nickel(II) orthosilicate spinel, temperature: 300, grain: 20 by Boltzmann equation in r2SCAN+U (remark: without scattering by spins) -> average lattice thermal conductivity at 300 K from the Boltzmann transport equation with r2SCAN+U 28.06 W/m·K, lowest directional κL at 300 K (r2SCAN+U, phonon BTE) 28.06 W/m·K, ratio of maximum to minimum directional lattice thermal conductivity at 300 K from the Boltzmann transport equation with r2SCAN+U 1.00, r2SCAN+U direction-averaged lattice thermal conductivity κL for 20 nm grains at 300 K 7.0 W/m·K